Calculated properties

PBEsol+DMFT predicts that PdNi2Ga (P4/mmm) (-1.6% biaxial strain in the (110) plane) has an electronic specific-heat coefficient γ of 23.668 mJ/(mol K²).